Calculations on LiBiS2 in R-3m with DFT (r2SCAN) yield a cell volume V (hexagonal axes) of 335.8 Å³ and a number of atoms in the cell of 12. With rVV10, we obtain for MgScTi4Co6 in I4/mmm a cell volume V (24 atoms) of 332.1 Å³.